| Formula | Space group | Theory | Remark | Result |
|---|---|---|---|---|
| SmSF | P4/nmm, no. 129 | rMS-RPBEl | other calculations of this phase find no net moment | total magnetic moment per formula unit 5.00 μB |
| monazite-type ThSiO<sub>4</sub> | - | DFT-r2SCAN | - | magnetic moment 0.00 μB/formula unit |
| YPtSi | P213 | DFT-r2SCAN | - | magnetic moment 0.00 μB/formula unit |
| Ti<sub>2</sub>FeB<sub>6</sub> | R-3m, no. 166 | DFT (LDA) | - | M<sub>tot</sub> per f.u. 0.00 μ_B |
| U2Cu2In | P4/mbm | DFT (LDA) | not the ground state | total magnetic moment per formula unit 5.33 μB |
| Sc<sub>3</sub>Ti<sub>2</sub>Ga<sub>4</sub> | P6<sub>3</sub>/mcm, no. 193 | DFT-PBE | - | total spin moment 2.57 μB per formula unit |
| LiBe(SO<sub>4</sub>)F | P2<sub>1</sub>, no. 4 | DFT-r2SCAN | - | total magnetic moment per formula unit 0.00 μB |
| Pb<sub>2</sub>ZnSi<sub>2</sub>O<sub>7</sub> | C2/c, no. 15 | DFT-r2SCAN | - | net moment per formula unit 0.00 μB |
| Pd<sub>3</sub>S<sub>2</sub> | R32, no. 155 | DFT-r2SCAN | - | total magnetic moment 0.00 μB per formula unit |
| Mn<sub>2</sub>Pt<sub>5</sub>Ga | Pbam, no. 55 | DFT-r2SCAN | - | magnetic moment 0.00 μB per formula unit |
| Cd6Co | R-3 | HSE12s | another spin order may be lower | magnetic moment per formula unit 2.07 μB |
| TlF<sub>3</sub> | R-3c, no. 167 | r2SCAN+rVV10 | - | total magnetic moment 0.00 μB/formula unit |
| ArOs<sub>2</sub>O<sub>6</sub> | Fd-3m, no. 227 | r2SCAN+rVV10 | - | magnetic moment 0.00 μB/formula unit |
| Er<sub>5</sub>C<sub>2</sub>N<sub>2</sub> | R-3m, no. 166 | DFT-r2SCAN | 4f moments left out | total spin moment 0.00 μB per formula unit |
| ScHf<sub>2</sub>P | Pnma, no. 62 | DFT-r2SCAN | - | M<sub>tot</sub> 0.00 μB per formula unit |
| KAu<sub>3</sub>Te<sub>2</sub> | P-3m1, no. 164 | r2SCAN+rVV10 | - | M<sub>tot</sub> 0.00 μB per formula unit |
| YRu<sub>2</sub>As<sub>2</sub> | I4/mmm, no. 139 | DFT-r2SCAN | - | M<sub>tot</sub> per f.u. 0.00 μ_B |
| SbAsO<sub>4</sub> | P2<sub>1</sub>/m, no. 11 | r2SCAN+D4 | - | total magnetic moment per formula unit 0.00 μB |
| Zr<sub>2</sub>AlSb<sub>2</sub> | P-4c2, no. 116 | r2SCAN+rVV10 | - | total spin moment 0.00 μB/formula unit |
| SrLaC4 | I41/amd | DFT-r2SCAN | - | total magnetic moment 0.00 μB/formula unit |
| NaSc2ZrO2N2 | R-3m | DFT-PBEsol | - | total spin moment 0.00 μB/formula unit |
| Na8(O2)(PO4)2 | C2 | DFT-PBEsol | - | magnetic moment 0.00 μB/formula unit |
| ScAsS | P4/nmm, no. 129 | r2SCAN+rVV10 | - | magnetic moment 0.00 μB per formula unit |
| AgCo<sub>2</sub> | P-3m1, no. 164 | vdW-DF-cx | another spin order may be lower | magnetic moment 3.30 μB per formula unit |